Computed values

## tetragonal Ta2FeCoIr2Zn2 (space group P-4m2)
DFT-r2SCAN results
Vzz at the Co nucleus: -0.79 ×10²¹ V/m²
(Vxx − Vyy)/Vzz at the Co site: 0.72
modulus of the cobalt nuclear quadrupole coupling e²Qq/h: 8.03 MHz
highest nuclear quadrupole resonance frequency of cobalt: 1.62 MHz
Vzz at the Zn nucleus: 0.36 ×10²¹ V/m²
(Vxx − Vyy)/Vzz at the Zn site: 0.43

## MnRuSn4 (space group I422)
DFT-r2SCAN results
theoretical density: 8.745 g/cm³
mean nearest-neighbour distance: 2.802 Å
mean bond length at the Mn site for 10-fold coordination: 2.816 Å
mean bond length at the Ru site for 10-fold coordination: 2.816 Å

## Li2O2 (space group P-62m)
DFT-r2SCAN results
remark: signs depend on the cell's orientation
r11^ion: 0.23 pm/V

## MnAl2Te4 (space group I-42m), +2.25% shear strain between [001] and [110]
DFT-HSE06 results
total magnetic moment per atom: 0.00 μB/atom

## orthorhombic TiSnS3 (space group Pnma)
r2SCAN+rVV10 results
remark: without LO-TO splitting
highest-frequency Γ mode without LO–TO splitting: 371 cm⁻¹

## triclinic Ag2Mo2O7
DFT-HSE06 results
clamped-ion dielectric permittivity ε(∞): 4.76
refractive index n: 2.18
optical anisotropy Δn: 0.187
below-gap reflectance: 0.138
electronic contribution to the polarizability: 19.4 Å³ per formula unit

## CaZn2Ga3 (space group P6/mmm)
PET-MAD-S 1.6 (machine-learned potential) results
elastic tensor component C11: 77.85 GPa
elastic tensor component C12: 41.69 GPa
elastic tensor component C13: 30.59 GPa
elastic tensor component C33: 112.0 GPa
elastic tensor component C44: -0.72 GPa

## tetragonal CaTiAu2Ge (space group I-4m2)
DFT-PBEsol results
density of states within about 0.2 eV of the Fermi energy: 0.580 states/eV per atom
G_VRH: 26.61 GPa
E_VRH: 73.12 GPa
elastic tensor component C11: 111.0 GPa
elastic tensor component C12: 81.38 GPa
elastic tensor component C13: 90.93 GPa

## monoclinic Rb2TeSe4 (space group C2/m)
diffusion Monte Carlo on cohesion (with LDA's fixed nodes) results
atomisation energy per atom calculated with diffusion QMC: 2.77 eV per atom

## triclinic HgGeS3 (space group P-1)
r2SCAN+rVV10 results
average Hg Bader charge: 0.61 e
average Ge Bader charge: 1.42 e
average S Bader charge: -0.67 e

## monoclinic Pb6CdSnS8 (space group P2/m)
M06-2X results
calculated maximum gap around the Fermi energy: 2.644 eV
calculated gap between the highest occupied and lowest unoccupied levels: 2.644 eV

## monoclinic Cu2SnO2 (space group C2/c), using the Cu2PbO2 cell parameters
DFT-r2SCAN results
calculated smallest valence-to-conduction band gap at the same k-point: 1.290 eV